DFT results

Fe3RuP4 [C2] / DFT (PBEsol) / unit cell volume (Z = 2): 188.2 Å³ / volume per atom: 11.77 Å³
cesium silver oxide (CsAgO2) [C2/c] / r2SCAN meta-GGA / cell volume V: 393.1 Å³ / number of atoms in the cell: 16
rubidium potassium cadmium chloride (Rb2KCd2Cl7) [I4/mmm] / r2SCAN+rVV10 / cell volume (Z = 2): 699.1 Å³
scandium cadmium indium oxide (ScCdInO4) [R3m] / r2SCAN meta-GGA / unit-cell volume (hexagonal axes, Z = 3): 288.2 Å³
Ba-Cu-Ga compound BaCu3Ga5 [Imm2] / r2SCAN meta-GGA / volume of the conventional unit cell (18 atoms): 323.8 Å³
CoF3 [R-3c] / MACE-MPA-0 (machine-learned potential) / unit-cell volume (hexagonal axes, Z = 6): 321.1 Å³ / volume per atom: 13.38 Å³
Sb2O5 [Pbam] / TM / cell volume V (Z = 2): 171.7 Å³
Sr3GeO5 [P-43m] / HSE06 hybrid DFT / unit cell volume (Z = 1): 149.6 Å³